DFT results

Calculations on TeAsBr (space group P3m1) with rev-vdW-DF2 yield a lowest optical phonon at the zone centre (negative if imaginary) of 78.42 cm⁻¹, a mean lattice thermal conductivity at 300 K of 3.514 W/(m K), a lattice thermal conductivity across the c axis at 300 K of 4.718 W/(m K), a lattice thermal conductivity along the c axis at 300 K of 1.104 W/(m K) and a mean lattice thermal conductivity at 300 K with a single isotope of each element of 3.549 W/(m K). With SevenNet-l3i5 (machine-learned potential), we obtain for cubic perovskite yttrium monoaluminate a lowest optical phonon at the zone centre (negative if imaginary) of -87.77 cm⁻¹. Calculations on La2TiNbGe2 (space group P-4m2) (-1% biaxial strain in the (001) plane) with HISS yield a lowest optical phonon at the zone centre (negative if imaginary) of 84.99 cm⁻¹. Calculations on NbTa2W3 (space group Amm2) with PET-MAD-S 1.6 (machine-learned potential) yield a lowest optical phonon at the zone centre (negative if imaginary) of 98.17 cm⁻¹. With HSE, we obtain for delta-Pd2Al3 (space group P-3m1) ((11-20)-plane biaxial strain: +2%) a lowest optical phonon at the zone centre (negative if imaginary) of 135.6 cm⁻¹. Calculations on Hf3Pt2Au (space group P4/mmm) with HSE yield a lowest optical phonon at the zone centre (negative if imaginary) of 32.04 cm⁻¹. With HSE, we obtain for ordered BaS0.5Te0.5 (space group P4/mmm) a lowest optical phonon at the zone centre (negative if imaginary) of 42.64 cm⁻¹. Calculations on Sc3Zn2In (space group P4/mmm) with GGA-PBEsol yield a lowest optical phonon at the zone centre (negative if imaginary) of 87.52 cm⁻¹, a resistivity from phonons at 300 K (in the basal plane) of 28.68 μΩ cm, a resistivity from phonons at 300 K (along c) of 55.80 μΩ cm, an electron-phonon coupling constant λ of 0.208 and an electrons' mean free path at 300 K of 5.290 nm. With GGA-PBEsol, we obtain for Ti2Ni2GeSi (space group R3m) a lowest optical phonon at the zone centre (negative if imaginary) of 95.42 cm⁻¹. Calculations on Au2ZnSiS2Se2 (space group C2) with GGA-PBEsol yield a lowest optical phonon at the zone centre (negative if imaginary) of 40.23 cm⁻¹. With GGA-PBEsol, we obtain for Ba2TiSnO6 (space group Fm-3m) (pressurized to 1.5 GPa) a lowest optical phonon at the zone centre (negative if imaginary) of 122.9 cm⁻¹, a mean lattice thermal conductivity at 300 K of 7.584 W/(m K) and a mean lattice thermal conductivity at 300 K with a single isotope of each element of 7.656 W/(m K). With PET-OMAD-S (machine-learned potential), we obtain for Zr4MoN4 (space group I4/m) a lowest optical phonon at the zone centre (negative if imaginary) of 121.5 cm⁻¹. Calculations on Ti3Ru2Au (space group P4/mmm) with PET-OMAD-S (machine-learned potential) yield a lowest optical phonon at the zone centre (negative if imaginary) of 61.90 cm⁻¹. Calculations on Sr2TeI2 (space group P-3m1) (+1% biaxial strain in the (0001) plane) with LDA yield a lowest optical phonon at the zone centre (negative if imaginary) of 47.30 cm⁻¹. Calculations on Ta3Mn8Mg (space group P3m1) with MACE-MPA-0 (machine-learned potential) yield a lowest optical phonon at the zone centre (negative if imaginary) of 60.52 cm⁻¹. Calculations on InGa3N4 (space group R3m) (+1.5% shear strain between [1-100] and [11-20]) with GGA-PBEsol yield a lowest optical phonon at the zone centre (negative if imaginary) of 73.66 cm⁻¹.